Calculated properties

* Li2HfZr3N6 (Cm), at 6 GPa: DFT-HSE06 longest N–neighbour distance in the first coordination sphere 2.356 Å, relative volume change -4.009 %
* C₂H₅N₁₁O₂ (P-1): HSE06+D3 longest N–neighbour distance in the first coordination sphere 1.349 Å
* InAl₃N₄ (Pm), +2% (010) biaxial strain: DFT-r2SCAN longest N–neighbour distance in the first coordination sphere 2.185 Å, lattice strain Δd/d0 of the (010) planes -1.153 %